Task: estimate the r2SCAN result for TiCa4N4 (P-1).
Answer: ε∞ 5.65, ionic permittivity 10.0, real part of the refractive index 2.38, double refraction 0.072, reflectivity below the band gap 0.166 and αel 20.5 Å³ per formula unit

Q: What does OFR2 give for MoI2 (Cmce)?
A: The net magnetization is 0.00 μ_B/atom.

Q: What does r2SCAN give for V5GeSi2 (Fmmm)?
A: The compression modulus is 168 GPa.

Q: What does r2SCAN give for FeRh6Cu (P4/mmm)?
A: The formation energy per atom is -0.02 eV atom⁻¹.

Q: What does r²SCAN and r²SCAN+rVV10 give for I-WCu2S4 (remark: signs depend on the cell's orientation)?
A: The lattice-mediated part of the Pockels coefficient r41 is 0.19 pm/V and the lattice-mediated part of the Pockels coefficient r63 is 0.24 pm/V.

Q: What does r²SCAN+rVV10 give for the monoclinic CuAl(11-2)/cubic Mo3Ge(110) interface?
A: The work per unit area to separate the interface into two free surfaces is 4.63 J m⁻², the shortest interfacial contact distance is 2.56 angstrom and the contact potential is 0.430 eV.

Task: estimate the r2SCAN result for TaRh4Al5 (P4/mmm).
Answer: calculated band-gap energy 0.00 eV

Q: What does r²SCAN with HSE06 band edges give for substitutional fluorine on the oxygen site (F_O) in Sn7Ti3O20 (Cmmm) (Wyckoff position 8o (0.2, 0, 0.3)) (remark: further charges may be stable)?
A: The PL FWHM (300 K, hole capture, initial charge 0) is 0.60 eV.

Q: What does r²SCAN + spin-orbit coupling give for TiSrN2 (P4/nmm) (remark: The undoped crystal's own electrons and holes change the coefficient by 10 μV/K or more up to 10¹⁸ per cm³ at 900 K, and the second set's often at heavier doping and lower temperature too. Those values hang on the gap, and on giving electrons and holes the same relaxation time. r2SCAN usually makes a gap too narrow. HSE06 gives these bands a gap of 1.94 eV)?
A: The intrinsic electrical conductivity in the a direction divided by the relaxation time at 600 K is 0.00023 ×10¹⁸ per Ω m s, the intrinsic electrical conductivity in the a direction divided by the relaxation time at 900 K is 0.018 ×10¹⁸ per Ω m s, the intrinsic σ/τ along c at 600 K is 1.9e-05 ×10¹⁸ per Ω m s and the intrinsic σ/τ along c at 900 K is 0.0015 ×10¹⁸ per Ω m s.

Task: estimate the r2SCAN result for Al4ZnSr3 (Pmmn).
Answer: ωp 2.34 eV, Fermi-surface rms average of vF 5.14 ×10⁵ m/s, interconnect figure of merit ρλ 51.1 ×10⁻¹⁶ Ω m², lowest plasma frequency ωp 1.28 eV, ωp,max 3.15 eV and ρλ along the most favorable axis 37.3 ×10⁻¹⁶ Ω m²

Task: estimate the PBEsol result for TaTiW2Si4C8 (Cm).
Answer: DOS near EF (about ±0.4 eV) 0.339 states/eV per atom

Q: What does r²SCAN+rVV10 give for CrAlFeCoTb4O12 (P-1) (temperature: 300) (remark: without scattering by spins)?
A: The largest principal value of the r2SCAN BTE lattice thermal conductivity tensor at 300 K is 8.29 W/(m·K), the r2SCAN-BTE orientationally averaged lattice thermal conductivity at 300 K in the isotopically pure limit is 7.90 W/(m·K), the lattice contribution to the thermal conductivity along a at 300 K (Boltzmann transport, r2SCAN functional) is 7.96 W/(m·K), the b-axis κl at T = 300 K obtained by solving the BTE with the r²SCAN functional is 7.53 W/(m·K) and the c-axis κ_lat at 300 K from first-principles Boltzmann transport (r²SCAN) is 8.20 W/(m·K).

Task: estimate the r2SCAN result for CdLu2S4 thiospinel.
Answer: formation energy per atom -1.92 eV atom⁻¹

Task: estimate the r2SCAN result for In5Pd4Rh (P4/mmm).
Answer: 450 nm reflectance 41 %, 550 nm reflectance 39 %, 633 nm reflectance 53 % and 650 nm reflectance 57 %

Q: What does r2SCAN give for VTiSi (P4/nmm)?
A: The lattice constant a is 3.524 angstrom, the cell length c is 6.941 angstrom, the density is 4.890 g/cm3, the average nearest-neighbor distance is 2.537 angstrom, the shortest V–X distance (X in the first shell) is 2.492 angstrom and the longest V–neighbour distance in the first coordination sphere is 2.532 angstrom.

Q: What does r²SCAN+U give for ferrobustamite (FeCaSi2O6)?
A: The me* is 0.52 m₀.

Q: What does r²SCAN+rVV10 give for glassy B0.69Ca0.31O1.34 (remark: a learned potential made the glass)?
A: The mean Born effective charge of boron is 2.19 e, the mean Born effective charge of calcium is 2.38 e and the mean Born effective charge of oxygen is -1.68 e.

Q: What does r²SCAN+rVV10 give for glassy boron-carbon-hydrogen (42 at.% B, 48 at.% C and 10 at.% H, 1.727 g/cm3) (remark: a learned potential made the glass)?
A: The cv (harmonic, 100 K) is 0.202 J/g·K, the cv (harmonic, 150 K) is 0.403 J/g·K, the cv (harmonic, 200 K) is 0.621 J/g·K, the cv (harmonic, 250 K) is 0.836 J/g·K, the cv (harmonic, 300 K) is 1.03 J/g·K and the cv (harmonic, 400 K) is 1.36 J/g·K.

Q: What does r2SCAN give for Pt2Rh3Fe2 (Cmmm)?
A: The DOS at the Fermi level is 0.92 per eV per atom.

Task: estimate the r2SCAN result for CdLiRbO2 (P3m1).
Answer: lattice constant a 3.538 angstrom, cell length c 7.152 angstrom, density 5.072 g/cm3, average nearest-neighbor distance 2.277 angstrom and avg. distance from Rb to its 9 NNs 2.957 angstrom

Task: estimate the r²SCAN+U result for GaFeMgO4 (Imma).
Answer: net magnetization 0.00 μ_B/atom

Task: estimate the r2SCAN result for InAgCaSr (F-43m).
Answer: Sr 4d projected DOS at the Fermi level (states/eV per Sr atom) 0.63, Ca 3d projected DOS at the Fermi level (states/eV per Ca atom) 0.41, Ag 4d projected DOS at the Fermi level (states/eV per Ag atom) 0.071, In 5s projected DOS at the Fermi level (states/eV per In atom) 0.013 and In 5p projected DOS at the Fermi level (states/eV per In atom) 1.37

Q: What does HSE06 with spin-orbit coupling where it matters, averaged at 300 K, over all directions give for CdRe2O8 (P-3m1)?
A: The avg. mh* at the HSE06 level is 3.76 m₀.

Q: What does r2SCAN give for Zn2GaCr3Se8 (R-3m)?
A: The size of the Ga NMR quadrupolar coupling CQ is 1.83 MHz, the highest Ga NQR frequency is 0.915 MHz, the Cr-site Vzz is 0.85 ×10²¹ V/m², the EFG asymmetry parameter η at the Cr site is 0.93, the size of the Cr NMR quadrupolar coupling CQ is 3.08 MHz and the highest Cr NQR frequency is 1.75 MHz.

Task: estimate the HSE06+D3 result for a two-dimensional (2D) nanosheet of ordered HfS1.5Se0.5 (Pm) (3 ML).
Answer: average nearest-neighbor distance 2.552 angstrom, separation of the outermost nuclei along the surface normal 15.38 angstrom and average interlayer distance d 6.172 angstrom

Task: estimate the r2SCAN result for SnCd2SrSi (I4mm).
Answer: formation energy per atom -0.29 eV atom⁻¹

Q: What does PET-MAD-S 1.6 (machine-learned potential) give for Sr2GeN2F2 (P-3m1)?
A: The second-order elastic constant C44 is 2.83 GPa and the polycrystalline Poisson's ratio ν (Hill average) is 0.415.

Task: estimate the HSE06 result for InGa3Sb4 (P-43m).
Answer: ε∞ 14.3, real part of the refractive index 3.78, double refraction 0.000, reflectivity below the band gap 0.338 and αel 46.7 Å³ per formula unit

Task: estimate the r2SCAN result for GaCoAsO (P4/nmm).
Answer: Co 3d projected DOS at the Fermi level (states/eV per Co atom) 0.48, Ga 4s projected DOS at the Fermi level (states/eV per Ga atom) 0.22, Ga 4p projected DOS at the Fermi level (states/eV per Ga atom) 0.18, As 4s projected DOS at the Fermi level (states/eV per As atom) 0.030, As 4p projected DOS at the Fermi level (states/eV per As atom) 0.24 and O 2p projected DOS at the Fermi level (states/eV per O atom) 0.084

Q: What does r2SCAN give for Sn3SeTe2 (Immm) (fixed Pb3SeTe2 cell)?
A: The average nearest-neighbor distance is 3.166 angstrom and the mean distance d_avg of the 6 nearest atoms from the Sn site is 3.211 angstrom.

Task: estimate the r2SCAN result for Ir2Mn2Ti2GeSi (P-4m2).
Answer: Ge-site Vzz 0.21 ×10²¹ V/m² and EFG asymmetry parameter η at the Ge site 0.00

Q: What does r²SCAN + spin-orbit coupling give for Ag2TlAsS4 (I222)?
A: The spin splitting of the valence band is 0.00 meV and the spin splitting ΔCB is 45 meV.